First-principles data

With HISS, we obtain for tetragonal CaRu2Al3 [P4/mmm] a softest optical mode frequency at q = 0 (negative if unstable) of 102.4 cm^-1.
With DFT-PBEsol, we obtain for rhombohedral TiSn3S8 [R-3m] a softest optical mode frequency at q = 0 (negative if unstable) of -58.62 cm^-1.
Calculations on B3 zinc(II) oxide (under uniaxial strain of +2.4% in the [001] direction, other dimensions fixed) with PET-OMAD-S (machine-learned potential) yield a softest optical mode frequency at q = 0 (negative if unstable) of 357.5 cm^-1.
With DFT (r2SCAN), we obtain for monoclinic Cu2Ga2Se3S [C2] (pressurized to 2 GPa) a softest optical mode frequency at q = 0 (negative if unstable) of 65.23 cm^-1.
With DFT-PBEsol, we obtain for monoclinic Ba2LaBiO6 [C2/m] (under uniaxial strain of -4.5% in the [010] direction, other dimensions fixed) a softest optical mode frequency at q = 0 (negative if unstable) of 51.93 cm^-1.
With DFT-PBEsol, we obtain for tetragonal CsKNa2Te2 [P4mm] ((110) plane strained biaxially by -1.2%) a softest optical mode frequency at q = 0 (negative if unstable) of 49.77 cm^-1.
With hybrid DFT (HSE06), we obtain for hexagonal HfNiAs [P6_3/mmc] a softest optical mode frequency at q = 0 (negative if unstable) of 89.89 cm^-1.
Calculations on tetragonal Ti4TaCo3 [P4/mmm] with DFT (r2SCAN) yield a softest optical mode frequency at q = 0 (negative if unstable) of 70.03 cm^-1.